Na2ReN3 [Cmc21] was studied in r2SCAN, where its net moment equals 0.00 μB/formula unit.
Within PBE, Ba2FeTaO6 [P4/mmm] (remark: not the ground state) is found to have a net moment of 4.14 μB/formula unit.